[r2SCAN+U] MnF2 (Fm-3m): cell volume V = 138.5 Å³, number of formula units Z = 4
[PBEsol] sulvanite VCu₃S₄: cell volume V (8 atoms) = 150.3 Å³
[PBEsol] Sr2Ir3Au (R-3m): cell volume V (hexagonal axes, 18 atoms) = 345.4 Å³, volume per atom = 19.19 Å³
[PBEsol] Ni₈CoFe₃ (No. 47): cell volume V (12 atoms) = 127.1 Å³
[HSE06+D3] phosphorus (P) (No. 12): cell volume V = 367.7 Å³, number of atoms in the cell = 16, volume per atom = 22.98 Å³
[optB88-vdW] NaPbIrH6 (P3m1): cell volume V (Z = 1) = 103.9 Å³
[rSCAN] L10 CuNi (No. 123): cell volume V (Z = 1) = 21.73 Å³
[r2SCAN] Nb₃Si₂ (No. 127): cell volume V = 158.7 Å³, number of formula units Z = 2
[GFN1-xTB (tight binding)] Ru₃TiO₈ (No. 71): cell volume V = 246.1 Å³, number of atoms in the cell = 24
[r2SCAN+rVV10] GaMgAt₅ (No. 12): cell volume V (28 atoms) = 1077 Å³
[HSE06] SnPbK₂GeSe₄ (No. 8): cell volume V (18 atoms) = 541.5 Å³
[r2SCAN] WRh2Zn (P4/mmm): cell volume V = 55.96 Å³, number of formula units Z = 1